First-principles data

Task: estimate the r2SCAN+U result for CeK3O6Sb2 in P-3m1, no. 164.
Answer: calculated electronic band gap 0.86 eV

Q: What does DFT-PBEsol give for NbRh in P4/mmm, no. 123 (+2.4% shear deformation between [100] and [001])?
A: The calculated electronic band gap is 0.00 eV.
As measured, unstrained NbRh (L1_0, P4/mmm) has a band gap of 0 eV (a metal, no gap).

Q: What does DFT-HSE06 give for O7P2Si in P-1, no. 2?
A: The calculated electronic band gap is 8.03 eV.

Q: What does HSEsol+SOC give for La2GaAl2Ge in P-6m2?
A: The calculated electronic band gap is 0.00 eV.

Task: estimate the DFT-HSE06 result for In2SbP in I-42d.
Answer: calculated electronic band gap 0.76 eV

Q: What does DFT-HSE06 give for YAlTeO6 in P-31c?
A: The calculated electronic band gap is 5.64 eV.

Task: estimate the DFT-HSE06 result for PdNiAgSn in I-4m2 (on the lattice of PdNiCuSn).
Answer: calculated electronic band gap 0.00 eV

Task: estimate the DFT-HSE06 result for O10Os2Sm3 in P-1, no. 2 (remark: 4f levels left out).
Answer: calculated electronic band gap 0.14 eV